Crystal; Symmetry; System; Method; Remark; Result
cubic KTlGeCl6; F-43m; with the lattice vectors of CsKGeCl6; r²SCAN; without LO-TO splitting; ω_max(Γ) 304 cm⁻¹
tetragonal MgAuZn2; I4/mmm; -; HSE06; -; "electronic density of states near the Fermi level (within about 0.2 eV) 0.175 states/eV per atom; average v_F 12.30 10⁵ m/s; polycrystalline shear modulus in the Voigt-Reuss-Hill approximation 34.88 GPa; Young's modulus (Voigt–Reuss–Hill average) 92.17 GPa; c11 126.7 GPa; c12 59.80 GPa"
trigonal MgCoSnF6; P312; -; r²SCAN+U; -; "G 25.3 GPa; E-modulus 68.5 GPa; Poisson ratio 0.35; calculated density 4.20 g/cm3; incompressibility K 73.8 GPa; elastic anisotropy index Aᵁ 0.95"
V6Mo5Ge; Immm; -; r²SCAN; -; "ε″ (interband, 3 eV) 25; ε″ (interband, 5 eV) 15"